cubic CdCoNiPb (space group F-43m) | LDA (remark: doubtful) | unit cell volume (16 atoms) 235.5 Å³
trigonal Ni2Ag3 (space group P-3m1) | PET-OMat-S (machine-learned potential) | unit cell volume (Z = 1) 81.82 Å³
rhombohedral NiIr2Pd (space group R-3m) | r2SCAN | unit cell volume (hexagonal axes) 162.8 Å³ | number of formula units Z 3
hexagonal NiAl3 (space group P-6m2) | PET-OMat-S (machine-learned potential) | unit cell volume (4 atoms) 57.69 Å³
BaAgAl2 (space group R-3m) | r2SCAN+SOC | unit cell volume (hexagonal axes) 324.5 Å³ | number of atoms in the cell 12
GaP | MACE-MPA-0 (machine-learned potential) | unit cell volume 167.1 Å³ | number of formula units Z 4
rhombohedral Mg2Zn3SSe4 (space group R3m) | SevenNet-0 (machine-learned potential) | unit cell volume (hexagonal axes) 726.0 Å³ | number of formula units Z 3
ScBr3 (space group R-3c) | PBEsol | unit cell volume (hexagonal axes) 674.2 Å³ | number of formula units Z 6
tetragonal Hf3NbRu2 (space group I-4m2) | MACE-MPA-0 (machine-learned potential) | unit cell volume (24 atoms) 436.3 Å³
triclinic Al3GaP4S12Se4 (space group P1) | r2SCAN | unit cell volume (24 atoms) 569.9 Å³ | volume per atom 23.74 Å³
CdHgSSe (space group P3m1) | MACE-MPA-0+D3(BJ) (machine-learned potential) | unit cell volume 109.8 Å³ | number of formula units Z 1
trigonal Ac3Cu2AlO9 (space group P-3m1) | r2SCAN | unit cell volume (15 atoms) 178.0 Å³
trigonal Rb2NaSc(BO3)2 (space group P-3m1) | r2SCAN | unit cell volume 154.3 Å³ | number of formula units Z 1
Na2ScSbSeS3 (space group Pm) | PBEsol | unit cell volume (8 atoms) 174.1 Å³ | volume per atom 21.77 Å³
wurtzite MgSe (space group P63mc) | LDA | unit cell volume (4 atoms) 103.4 Å³
orthorhombic ZnIn2Se2S2 (space group Cmm2) | r2SCAN | unit cell volume (Z = 2) 358.4 Å³
monoclinic MgCdZn4O6 (space group Cm) | SevenNet-l3i5+D3(BJ) (machine-learned potential) | unit cell volume (24 atoms) 306.7 Å³ | volume per atom 12.78 Å³
rhombohedral Ba2BiSbO6 | r2SCAN+rVV10 | unit cell volume (hexagonal axes) 466.8 Å³ | number of formula units Z 3 | volume per atom 15.56 Å³
ScZnGaC2 (space group P-4m2) | RPBE | unit cell volume (5 atoms) 73.35 Å³
monoclinic Na2CdGeO4 (space group Pc) | r2SCAN | unit cell volume (16 atoms) 232.8 Å³
monoclinic BiSbSeTe2 (space group P2/m) | r2SCAN+D3(BJ) | unit cell volume (10 atoms) 319.9 Å³
Si5GeSb8 (space group Pm) | PET-OMat-S (machine-learned potential) | unit cell volume 463.8 Å³ | number of atoms in the cell 14
cubic Li2AcSn (space group Fm-3m) | r2SCAN | unit cell volume (Z = 4) 378.6 Å³
hexagonal Ba3Sr2CaO6 (space group P-62m) | PBEsol | unit cell volume 212.0 Å³ | number of atoms in the cell 12
orthorhombic AgHgSI (space group Pmma) | r2SCAN+rVV10 | unit cell volume (16 atoms) 459.0 Å³
orthorhombic LaCoGa4 (space group Cmcm) | r2SCAN | unit cell volume 435.1 Å³ | number of formula units Z 4
trigonal Ni4GeO6 (space group P-3m1) | r2SCAN+U | unit cell volume (44 atoms) 430.3 Å³
Y3RhIn2Al3 (space group P-62m) | LDA | unit cell volume 185.5 Å³ | number of atoms in the cell 9
hexagonal K4Na2PBi (space group P-6m2) | PET-MAD-S 1.6 (machine-learned potential) | unit cell volume 279.3 Å³ | number of formula units Z 1
WSTe (space group R3m) | PBE+D3(BJ) | unit cell volume (hexagonal axes, Z = 3) 185.1 Å³
anatase-type SnO2 (space group I41/amd) | r2SCAN | unit cell volume 163.2 Å³ | number of atoms in the cell 12 | volume per atom 13.60 Å³
monoclinic CsVO2(SeO3) (space group P2_1) | r2SCAN | unit cell volume (Z = 4) 593.6 Å³